First-principles data

Ca4SnGeP4 (Cm)
functional: SCAN
direction-averaged hole mass mh (harmonic mean): 0.313 m₀

2H-tungsten disulfide (P63/mmc), sulfur divacancy (VS–VS)
functional: HSE06
remark: v_S–v_S(-2) has its parts in two layers; another spin is within 0.1 eV
M_tot (q = -2): 2 μ_B